## YMg3Ru (P21/m)
r²SCAN results
unit cell volume: 219.5 Å³
number of atoms in the cell: 10
volume per atom: 21.95 Å³

## ZnFe3Nb2 (P63/mmc)
r²SCAN results
unit cell volume (Z = 2): 165.1 Å³
volume per atom: 13.76 Å³

## Zn6CdS7 (R3m)
GGA-PBEsol results
unit cell volume (hexagonal axes): 837.2 Å³
number of atoms in the cell: 42

## Mg5SiP2 (C2)
r2SCAN+rVV10 results
unit cell volume (Z = 8): 1378 Å³

## Al2Ni (Fm-3m)
GGA-PBEsol results
unit cell volume (12 atoms): 178.4 Å³
volume per atom: 14.87 Å³

## rock-salt indium monoselenide (Fm-3m)
PBE+D3(BJ) results
unit cell volume: 197.7 Å³
number of formula units Z: 4

## VPa2F11 (C2/c)
r²SCAN results
unit cell volume: 883.1 Å³
number of atoms in the cell: 56
volume per atom: 15.77 Å³

## Nb5B2P (P4/mbm)
r²SCAN results
unit cell volume (16 atoms): 229.6 Å³

## La2Ge2Se (R-3m)
HSE06 results
unit cell volume (hexagonal axes, 15 atoms): 387.5 Å³
volume per atom: 25.83 Å³

## Al2PtRhFe2Ti2 (P-4m2)
GGA-PBEsol results
remark: doubtful
unit cell volume (8 atoms): 105.2 Å³

## Ga2AlInP4 (Cm)
GGA-PBE results
unit cell volume: 354.8 Å³
number of formula units Z: 2

## HfCdBi2O6 (R3)
HSE06 results
unit cell volume (hexagonal axes, 30 atoms): 549.0 Å³

## gamma-manganese(II) selenide
r²SCAN results
remark: not the ground state
unit cell volume (4 atoms): 104.0 Å³
volume per atom: 25.99 Å³

## PbCdHgSn2S5 (I4mm)
GGA-PBE results
unit cell volume (Z = 2): 482.8 Å³

## Nb5TaN6 (P-6m2)
GGA-PBEsol results
unit cell volume: 127.7 Å³
number of atoms in the cell: 12

## HfCu2Se3 (C2/m)
r²SCAN results
unit cell volume (24 atoms): 501.6 Å³
volume per atom: 20.90 Å³